Simulation summary

Calculations on Tl6TeO12 (R-3) with r2SCANh yield a magnetic moment per formula unit of 0.00 μB.
With DFT-r2SCAN, we obtain for ThO2 (P4/nmm) a total spin moment per formula unit of 0.00 μB.
Calculations on Ba2MgSnTe4 (P2/m, monoclinic) with DFT-r2SCAN yield a total magnetic moment of 0.00 μB per formula unit.
With DFT-r2SCAN, we obtain for PoSnTh2 (P63/mmc, hexagonal) a net magnetic moment of 0.00 μB per formula unit.
With DFT-r2SCAN, we obtain for Al2CaFLaO5 (Pmma, orthorhombic) a magnetic moment per formula unit of 0.00 μB.
With r2SCAN+U, we obtain for O6Th2Ti (P212121, orthorhombic) a total spin moment of 0.00 μB per formula unit.
Calculations on MnNi4Pd (F-43m, cubic) with DFT-PBEsol yield a total spin moment per formula unit of 5.25 μB.
Calculations on Co3Fe3Zn2 (Amm2, orthorhombic) with DFT-r2SCAN yield a net moment of 13.30 μB/formula unit.